Simulation summary

K2NaInAs2 (Ibam) by r²SCAN+rVV10 => unit cell volume 688.8 Å³, number of atoms in the cell 24
wurtzite aluminum nitride by r²SCAN => unit cell volume 41.55 Å³, number of formula units Z 2
ScAlSi2O7 (C2) by SevenNet-l3i5 (machine-learned potential) => unit cell volume (22 atoms) 236.0 Å³
ZnAlPO (C2/c) by r²SCAN+rVV10 => volume of the conventional unit cell (Z = 16) 1047 Å³, volume per atom 16.36 Å³
NbCrB2 (Amm2) by vdW-DF-cx => cell volume (Z = 2) 78.69 Å³
Sn2Pb2S2TeSe (Pm) by LDA => unit-cell volume 213.3 Å³, number of atoms in the cell 8
TiNbMo6 (P4/mmm) by MACE-MPA-0 (machine-learned potential) => volume of the conventional unit cell (8 atoms) 128.6 Å³, volume per atom 16.07 Å³
Rh5Pt4 (I4/mmm) by r²SCAN => volume of the unit cell 260.3 Å³, number of atoms in the cell 18